First-principles data

According to r2SCAN, a (1 0 1) slab of Ho6Ni2Sn in Immm (Sn-terminated, with HoNi beneath and, on the other side, HoNi-terminated, with 2 Ho beneath) has a mean surface energy of 1.18 J/m² and a mean tensile surface stress averaged over directions of 0.5 N/m.

According to r2SCAN, the (100) surface of Nb2Co21B6 in Fm-3m (ending in 4 Co over 4 Co and B and, on the other side, ending in Co5B4 over 4 Co) has a mean surface energy of 3.00 J/m² and a mean tensile surface stress averaged over directions of 1.6 N/m.